Computed values

Eu₂F₈Ra [C2/m, #12] by r2SCAN shifted to the HSE06 gap → refractive index at long wavelengths 1.53, electronic permittivity 2.33, refractive index at 589 nm 1.53, birefringence at long wavelengths 0.018, birefringence at 589 nm 0.018, Abbe number 110
Br₈Cs₂Hg₃ [Cm, #8] by r2SCAN+rVV10 → energy above hull 30 meV/atom, cohesive energy 2.21 eV/atom, density 5.26 g/cm³, formation energy with spin-orbit coupling -1.009 eV/atom
wollastonite-2M (CaO₃Si), C_O, 4e (0.27, 0.12, 0.39) by DFT-HSE06 → transition level above valence band (+4/+3) 1.30 eV, transition level below conduction band (+4/+3) 5.41 eV, transition level above valence band (+1/0) 2.85 eV, transition level below conduction band (+1/0) 3.86 eV, transition level above valence band (0/-1) 3.89 eV, transition level below conduction band (0/-1) 2.81 eV
CuO₇SrV₂ [Pnma, #62] by DFT-r2SCAN → net magnetic moment 0.09 μB per atom
SbSiV [P4/nmm, #129], (100) face, film 5.3 angstroms in thickness by MVS (remark: doubtful) → density of states within about 0.2 eV of the Fermi level 0.399 states/eV per atom
O₁₄PtSi₂Sr₈ [C2, #5], Al_Si, under the most favorable growth conditions for the defect by r2SCAN with HSE06 band edges (remark: further charges may be stable) → formation energy with Fermi level at valence band top (charge -1) 1.19 eV
GeAs4Se7 [P-3m1], electrons by HSE06+SOC → Seebeck coefficient at 300 K (doping 1e+18 per cm³) -322 μV/K, Seebeck coefficient at 300 K (doping 1e+19 per cm³) -134 μV/K, Seebeck coefficient at 300 K (doping 1e+20 per cm³) -56 μV/K, Seebeck coefficient at 300 K (doping 1e+21 per cm³) -68 μV/K
AsCa₂PZn [Cmc2₁, #36] by DFT-r2SCAN → energy above hull 0.0 meV/atom, cohesive energy 3.54 eV/atom, density 3.65 g/cm³
polar orthorhombic HfO₂ [Pca2₁, #29], Mg_Hf–F_O by PBE0 (remark: the host may rearrange around F_O–Mg_Hf(+1)) → transition level above valence band (+1/-1) 1.40 eV
MnOSbSm [P4/nmm, #129] by DFT-r2SCAN → shear modulus 37.1 GPa, Young's modulus 94.6 GPa, Poisson ratio 0.27, density 7.01 g/cm³, hydrostatic bulk modulus 68.7 GPa, universal anisotropy index 0.32
AgOSc₃ [I4/mcm, #140], (100) face by r2SCAN+rVV10 → surface energy 1.82 J/m²
GaMgRh [P6̄m2, #187] by DFT-r2SCAN → interband ε2 (0.5 eV) 5.8, interband ε2 (0.75 eV) 3.8, interband ε2 (1 eV) 15, interband ε2 (1.25 eV) 18, interband ε2 (1.5 eV) 17, interband ε2 (2 eV) 17
ordered MgS₀.₂Se₀.₈ [Immm, #71] by DFT-r2SCAN (remark: doubtful) → mean electron effective mass 0.31 electron masses
AuYZn₄ [Cmcm, #63] by DFT-r2SCAN → states at the Fermi level per eV per atom of its element (Y 4d) 1.21, states at the Fermi level per eV per atom of its element (Au 5d) 0.068, states at the Fermi level per eV per atom of its element (Zn 3d) 0.009
Rb2Se3O7 [P-1] by DFT-r2SCAN → theoretical band gap 4.19 eV
SrCu16Hg7Ge8S32 [Cm] by r2SCANh → theoretical band gap 1.12 eV